compound  symmetry  functional  result
2H-copper(I) gallium oxide  P6₃/mmc, hexagonal  GGA-PBEsol  unit-cell volume (8 atoms) 87.04 Å³
tetragonal ordered Zr₀.₂₅Ti₀.₇₅O₂  P4̄m2, tetragonal  GGA-PBEsol  unit-cell volume 144.6 Å³; number of atoms in the cell 12; volume per atom 12.05 Å³
rhombohedral Y₅As (yttrium arsenide)  R3̄m, rhombohedral  LDA  unit-cell volume (hexagonal axes) 519.2 Å³; number of formula units Z 3
orthorhombic intermetallic Fe₄Co₂PtNi₃  Amm2, orthorhombic  GGA-PBEsol  unit-cell volume 224.7 Å³; number of formula units Z 2